At the DFT-r2SCAN level, CuAl in Pnma shows an energy of the highest-frequency phonon mode of 44 meV.